formula, space group, system, theory, remark, result
I4/mmm SnF4(001) on I4/mmm Ca4Bi2O(001), -, -, r2SCAN+rVV10 with HSE06 band edges, -, Ev(SnF₄) - Ev(Ca₄Bi₂O) -5.71 eV; Ec(SnF₄) - Ec(Ca₄Bi₂O) -1.09 eV
BaLa₂IrO₆(O₂), No. 10, -, r2SCAN, -, maximum spin moment within an atomic sphere 1.06 μB
TaW2ReS8, Pmmn, temperature: 300, Boltzmann equation in r2SCAN+rVV10, -, "direction-averaged lattice thermal conductivity κL at 300 K from dispersion-corrected r2SCAN 74.4 W/(m·K); lowest directional κL at 300 K (r2SCAN, phonon BTE) 3.52 W/(m·K); κph anisotropy ratio (max/min, 300 K, r2SCAN-BTE) 31.30; ⟨Γ/ω⟩ (phonon BTE, r2SCAN, 300 K) 0.16 %; Wigner coherence term as a fraction of the total lattice thermal conductivity at 300 K (r2SCAN, Boltzmann transport) 0.19 %"
C₁₀H₂₂Cl₂N₂O₄, No. 2, -, r2SCAN+rVV10, -, electric field gradient Vzz at N 2.45 ×10²¹ V/m²; asymmetry parameter of the electric field gradient at N 0.39; magnitude of CQ(N) 1.21 MHz; highest N NQR frequency 1.03 MHz; electric field gradient Vzz at Cl 34.5 ×10²¹ V/m²; asymmetry parameter of the electric field gradient at Cl 0.03
Ca₂Au₃Ga₄Sn intermetallic, No. 115, -, r2SCAN, -, N(EF) 0.34 per eV per atom
BiZnF5, C2/c, -, r2SCAN, -, average Bader charge of Bi 2.29 e; average Bader charge of Zn 1.53 e; average Bader charge of F -0.76 e
K3O(NO2), I4cm, -, r2SCAN, -, shear modulus 12.7 GPa; E-modulus 32.6 GPa; Poisson's ratio (μ) 0.28; density 2.24 g/cm³; bulk modulus (K) 24.5 GPa; AU 0.51
CuAlGeS4, I-4, "Al on Ge's site, in the growth that favours it most", r2SCAN with HSE06 band edges, further charges may be stable, ΔEf(q = 0) with the Fermi energy at the VBM 0.80 eV; ΔEf(q = -1) with the Fermi energy at the VBM 1.44 eV
HfSeTe, P-3m1, "sheet, 2 layers", r2SCAN+D3(BJ), -, energy of cleavage 0.34 J m-2
Y₃NiZn₂ intermetallic, No. 62, -, r2SCAN, -, distance between the nearest nickel and zinc atoms 2.44 Å; distance between the nearest yttrium and nickel atoms 2.69 Å
CoBTe3, P21, -, r2SCAN+rVV10, -, highest magnetic moment on any atom 0.95 μB; magnetic polarization J 0.00 T; magnitude of the spin polarisation of the Fermi-level density of states 0.00 %; ferromagnetic stabilization energy relative to the lowest competing magnetic order -7 meV per magnetic atom
Nb3ZnPt4, I4/mmm, -, RPA@r2SCAN, -, enthalpy of mixing ΔH_mix from the P4/mmm end members NbPt and ZnPt 143.5 meV per atom
Ba₂ZnOsO₆ (barium zinc osmium oxide), No. 225, Mössbauer signal from 189Os nuclei, r2SCAN, -, δ(Os) relative to the ¹⁸⁹Ir source -0.78 mm/s; quadrupole coupling eQV_zz at the Os site 0.00 mm/s
Ba₃Sr₂Mg₂Au₄ intermetallic, No. 164, -, r2SCAN+rVV10, -, average Bader volume per Ba atom 30.2 Å³; average Bader volume per Sr atom 33.0 Å³; average Bader volume per Mg atom 13.3 Å³; average Bader volume per Au atom 49.0 Å³
Ca₃Au₂ intermetallic, No. 148, -, r2SCAN, -, "unscreened plasma frequency 2.84 eV; Fermi velocity vF (rms) 3.96 ×10⁵ m/s; ρλ 25.9 ×10⁻¹⁶ Ω m²; min. plasma freq. 2.66 eV; ωp,max 3.16 eV; resistivity scaling figure of merit ρλ for the best axis 22.2 ×10⁻¹⁶ Ω m²"
Cs₂NdTbTe₄ (cesium neodymium terbium telluride), No. 164, -, r2SCAN+rVV10 shifted to the HSE06 gap, 4f levels left out, "computed offset of the absorption onset above the band gap 0.74 eV; E_onset (direct absorption, α = 10/μm) 2.77 eV; direct optical absorption coefficient α at λ = 589 nm 0.00 per μm; ideal solar cell efficiency for a 0.5 μm thick absorber with direct absorption only 6.7 %"
R-3m Sr3V2O8(0001) on Pm-3m BaSnO3(100), -, -, r2SCAN+rVV10 with HSE06 band edges, -, Ev(Sr₃V₂O₈) - Ev(BaSnO₃) -0.833 eV; Ec(Sr₃V₂O₈) - Ec(BaSnO₃) 1.82 eV
P6₃/mmc PtSn(101̄0)/P4₃2₁2 SiO₂(001), -, -, r2SCAN+rVV10 with HSE06 band edges, this method failed a lab check: a barrier's change between two metals on one substrate, Schottky barrier Φn 3.49 eV; Schottky barrier Φp 4.10 eV
lanthanum tantalate (LaTaO₄), No. 88, at 5 GPa, r2SCAN, -, electron band mass 2.00 mₑ
Cu₃CoO₆ (copper cobalt oxide), No. 65, -, r2SCAN+U, -, N(EF) 0.21 per eV per atom
manganese(II) fluoride (MnF₂), No. 164, -, r2SCAN+rVV10, -, E_exf per unit area 27.3 meV/Å²
CaNbN₂ (calcium niobium nitride), No. 166, neutral N vacancy (VN), r2SCAN with the RPA's correction, -, N vacancy formation energy with RPA correction 3.15 eV
hexagonal lanthana, -, vacancy-Ge pair (VLa–GeLa), PBE0, the host may rearrange around Ge_La–v_La(-4); Ge_La–v_La(-4) may not be converged; Ge_La–v_La can rearrange into a lower defect, binding energy for Ge_La (q = -1) + V_La (q = -3) -> (Ge_La–V_La) (q = -4) (energy cost of separating the pair) 0.09 eV
ScB₃O₆, No. 5, -, r2SCAN shifted to the HSE06 gap, -, static index of refraction (electronic only) 1.62; optical dielectric constant 2.63; refractive index at 589 nm 1.64; static electronic birefringence 0.095; optical birefringence at 589 nm 0.098; Abbe number 58
Bi2NiGaO6, R3, -, r2SCAN+U, -, average Bader volume per Bi atom 16.8 Å³; average Bader volume per Ni atom 8.8 Å³; average Bader volume per Ga atom 7.1 Å³; average Bader volume per O atom 12.1 Å³
Pm3̄m AuZn(111)/Cmcm DyCl₃(010), -, -, r2SCAN+rVV10 with HSE06 band edges, this method failed a lab check: a barrier's change between two metals on one substrate; 4f levels left out, Schottky barrier Φn 0.53 eV; Schottky barrier Φp 4.26 eV
KNiO₂ (potassium nickel oxide), No. 122, -, r2SCAN+U, -, highest magnetic moment on any atom 1.81 μB; magnetic polarization J 0.00 T; ferromagnetic stabilization energy relative to the lowest competing magnetic order -175 meV per magnetic atom
Ta₂IrB₂ (tantalum iridium boride), No. 71, -, r2SCAN, -, interband contribution to ε2 at 3 eV 14; interband contribution to ε2 at 5 eV 12
Si₀.₈₃B₀.₁₇O₁.₉₁₅ glass, -, -, r2SCAN+rVV10, a learned potential made the glass, density 2.191 g/cm³; E-modulus 54.596 GPa; average cation coordination 3.818; average bond distance 1.585 Å; formation energy -2.901 eV/atom
Li₇O₃ (lithium oxide), No. 148, -, r2SCAN, -, density 1.84 g/cm³; formation energy ΔEcp relative to the most competing phases 63 meV per atom; cohesive energy 3.68 eV/atom
Hf₂TiSiC₄, No. 156, -, MACE-MPA-0 (machine-learned potential), doubtful: it relaxed to a cell whose proportions differ from the given one's by over 8%; without LO-TO splitting, ω_max(Γ) 663 1/cm
MnSc₂CrO₆ (manganese scandium chromium oxide), No. 14, at 600 K, r2SCAN+U, -, κph 4.1 W/(m·K); lattice contribution to thermal conductivity in the isotopically pure limit 4.1 W/(m·K); phonon thermal conductivity κph in grains of size 100 nm 3.4 W/(m·K); thermal diffusivity α (lattice only) 1.1 mm²/s; CV per unit volume 3.71 MJ/(m³ K); heat-capacity-weighted mean anharmonic linewidth relative to frequency (%) 3.9